| Crystal | Symmetry | System | Functional | Phonon-limited electrical resistivity at room temperature [micro-ohm cm] | r2SCAN electron mean free path at room temperature, including any spin-orbit correction [nm] |
|---|---|---|---|---|---|
| Ti$_2$Ge$_2$N$_5$ | P$\bar{3}$m1 | spin-orbit: if heavy | phonons alone in r2SCAN, at 300 K | 107.85 | 2.6 |
| Ti$_2$B$_2$C | P6$_3$/mmc | spin-orbit: if heavy | phonons alone in r2SCAN, at 300 K | 8.91 | 32.8 |